Computed values

| Crystal | Symmetry | Functional | Remark | Result |
|---|---|---|---|---|
| R-3m SnSb2Te4(0001) on P-3m1 La2O3(0001) | - | r2SCAN+rVV10 | - | work of interfacial separation 0.323 J/m^2; minimum distance across the interface d_min 3.24 Å; interface dipole potential step ΔV 0.0679 eV |
| MnGaF5 | C2/c | r2SCAN+U | without LO-TO splitting | ω_max(Γ) 633 cm-1 |